Simulation summary

Gd3O4 (space group C2/m) was studied in GGA-PBE, where its conventional cell volume equals 448.8 Å³ and its number of atoms in the cell equals 28.

Ga3AlPSb3 (space group Cm) was studied in GGA-PBE, where its conventional cell volume equals 440.4 Å³ and its number of formula units Z equals 2.

orthorhombic Au8Sc5Hf (space group Cmmm) was studied in HSE, where its conventional cell volume (28 atoms) equals 543.8 Å³.

Within r²SCAN, trigonal Pr2O2S (space group P-3m1) is found to have a conventional cell volume (Z = 1) of 96.20 Å³ and a volume per atom of 19.24 Å³.